Compound; Space group; Method; Result
HfOs; Pm-3m, cubic; AM05; unit-cell volume (2 atoms) 33.23 Å³
lead telluride; P6_3/mmc, hexagonal; r2SCAN meta-GGA; unit cell volume (Z = 2) 141.7 Å³
CGeSiSn; R3m, rhombohedral; r2SCAN meta-GGA; unit-cell volume (hexagonal axes, 12 atoms) 222.1 Å³
thallium iodide; Fm-3m, cubic; r2SCAN+rVV10; "volume of the unit cell 338.3 Å³; number of atoms in the cell 8"
CGeSi2; Pmn2_1, orthorhombic; DFT (PBEsol); "unit-cell volume 117.7 Å³; number of atoms in the cell 8"
Cs2LiLaI6; Fm-3m; r2SCAN meta-GGA; "unit cell volume (40 atoms) 1829 Å³; volume per atom 45.72 Å³"
NiPdRhV; I-4m2, tetragonal; r2SCAN meta-GGA; unit cell volume (8 atoms) 104.2 Å³
As5Ga5InP; Pmm2, orthorhombic; PET-OMat-S (machine-learned potential); "cell volume 290.5 Å³; number of formula units Z 1"
Cs6Ge6MgSi2; Pbca, orthorhombic; HSE06 hybrid DFT; "volume of the conventional unit cell 2572 Å³; number of atoms in the cell 60; volume per atom 42.87 Å³"
AlHfNi; P-62m, hexagonal; DFT (PBEsol); cell volume V (Z = 3) 136.8 Å³
dimanganese boride; I4/mcm, tetragonal; mBEEF; "unit cell volume 100.8 Å³; number of formula units Z 4; volume per atom 8.398 Å³"
(NO)2(S2O7); C2/c; r2SCAN+rVV10; "unit cell volume 645.8 Å³; number of atoms in the cell 52"
Al2CuPt; P4/mmm, tetragonal; PET-OMat-S (machine-learned potential); "volume of the conventional unit cell (4 atoms) 56.34 Å³; volume per atom 14.08 Å³"
AsCa2Cu2Sb; P-6m2, hexagonal; r2SCAN+SOC; unit cell volume (6 atoms) 129.8 Å³
hexagonal GaTe; P63/mmc; DFT-LDA; "unit cell volume 234.3 Å³; number of formula units Z 4"
AsPScTi3; Amm2, orthorhombic; DFT (PBEsol); "unit cell volume (24 atoms) 378.2 Å³; volume per atom 15.76 Å³"